First-principles data

Crystal & Space group & Case & Method & Remark & Result & lab value \\
\hline
Ga$_2$Mn$_3$Cl$_8$ & C2/m & - & r2SCAN+U+rVV10 & - & DOS-weighted average of E − E$_{VBM}$ over occupied Cl 3p states -2.91 eV & - \\
Rb$_2$KCsTe$_2$ & P$\bar{3}$m1 & - & r²SCAN & - & bulk modulus K 14 GPa & - \\
P-3m1 BaMg2P2(0001) on P63/mmc MoS2(0001), fit 2 & - & - & r2SCAN+rVV10 & - & ideal work of separation 0.474 J/m^2; d$_{min}$ (film–substrate) 2.65 Å; dipole potential step across the interface -0.522 eV & - \\
chalcanthite (CuSO$_4$·5H$_2$O) & - & - & HSE06 & - & high-frequency relative permittivity 2.36; index of refraction (n) 1.54; birefringence 0.033; normal-incidence reflectivity from ε$_∞$ 0.045; clamped-ion polarisability 12.9 Å³ per formula unit & refractive index 1.54 (chalcanthite, at 589 nm), size of the birefringence 0.029 (chalcanthite, single crystal, at 589 nm) \\
PtCa$_2$Sb & P2$_1$/m & - & r2SCAN+rVV10 & - & N(E$_F$) including spin-orbit coupling 0.64 per eV per atom & - \\
HfSnS2Se2 & P-3m1 & -1.5% biaxial strain in the (0001) plane & rev-vdW-DF2 & - & lowest zone-center optical phonon frequency (negative if imaginary) 23.03 cm-1 & - \\
Au6GaGe2 & C2/m & - & r²SCAN & - & Ge quadrupolar coupling constant C$_Q$ (absolute value) 5.65 MHz; highest Ge NQR frequency 0.938 MHz & - \\
Sn$_2$NiTi$_8$ & Cm & 119Sn Mössbauer parameters & r²SCAN & - & average Mössbauer isomer shift (IS) referenced to CaSnO$_3$ or SnO$_2$ 1.57 mm/s & - \\
W$_2$Ti$_3$N$_6$ & Cmmm & - & r²SCAN & - & crystal density 8.83 g/cm3; E$_{coh}$ 6.53 eV per atom; density of states at the Fermi level 0.30 per eV per atom & - \\
Pt$_2$Li$_6$N$_3$ & Amm2 & - & r²SCAN & - & mean atomic volume 12 A^3/atom & - \\
PdIrTi$_2$ & P4/mmm & - & r²SCAN & - & size of the spin moment per titanium atom with spin-orbit interaction included 0.40 μ_B & - \\
AuSeO$_4$ & I$\bar{4}$ & - & r²SCAN & - & mean atomic volume 15 A^3/atom & - \\
La4N2S3 & C2/c & - & r²SCAN & - & RMS atomic displacement (S, a axis, 298 K) 0.092 Å; rms displacement of S along the b axis at 298 K 0.092 Å; rms displacement of S along c at 298 K 0.122 Å & - \\
Cd$_4$SSe$_2$Te & Cm & - & GGA-PBEsol & - & bulk modulus K 51 GPa & - \\
chalcopyrite SnBeP$_2$ & - & - & a thermal average over PBEsol's bands (fitted to HSE06's, with spin-orbit coupling) & - & m*$_h$,cond (HSE06 bands) 0.412 m0 & - \\
half-Heusler PbAuDy & - & - & r²SCAN & - & real dielectric function ε$_1$(633 nm) 12; imaginary part of the relative permittivity at 633 nm 32 & - \\
P42/mnm SnO2(101) on P63/mmc WSe2(0001) & - & - & r2SCAN+rVV10 & - & ideal work of separation 0.480 J/m^2; d$_{min}$ (film–substrate) 2.88 Å; dipole potential step across the interface 0.817 eV & - \\
Sn2TiS2Se4 & P-3m1 & - & MACE-MPA-0+D3(BJ) (machine-learned potential) & - & mean atomic volume 23 A^3/atom & - \\
MAX-phase InZr$_2$N & - & - & HSE06 & doubtful: it includes the strain energy of another functional's geometry & ΔE$_f$ -1.2 eV per atom & - \\
RhBa$_2$Rb$_3$O$_6$ & C2/m & - & r²SCAN & - & mean atoms-in-molecules (AIM) basin volume for Rb 24.8 Å^3; mean atoms-in-molecules (AIM) basin volume for Ba 24.0 Å^3; mean atoms-in-molecules (AIM) basin volume for Rh 11.1 Å^3; mean atoms-in-molecules (AIM) basin volume for O 15.0 Å^3 & - \\
cubic gallium mononitride & - & electrons as charge carriers & r2SCAN with spin–orbit coupling & - & S (600 K, doping 1e+18 cm⁻³) -363 μV/K; S (600 K, doping 1e+19 cm⁻³) -178 μV/K; S (600 K, doping 1e+20 cm⁻³) -56 μV/K & - \\
TcCs$_2$Cl$_4$F$_2$ & C2/m & - & r2SCAN+rVV10 & - & mean atomic volume 26 A^3/atom & - \\
layered perovskite lanthanum dititanate & P2$_1$ & electrons as charge carriers & HSE06 with spin–orbit coupling & - & S (300 K, doping 1e+18 cm⁻³) -574 μV/K; S (300 K, doping 1e+19 cm⁻³) -376 μV/K; S (300 K, doping 1e+20 cm⁻³) -184 μV/K; S (300 K, doping 1e+21 cm⁻³) -58 μV/K & - \\
Rh$_2$PuSi$_2$ & I4/mmm & - & r²SCAN & - & reflectivity (450 nm) 43 %; reflectivity (550 nm) 50 %; reflectivity (633 nm) 57 %; reflectivity (650 nm) 58 % & - \\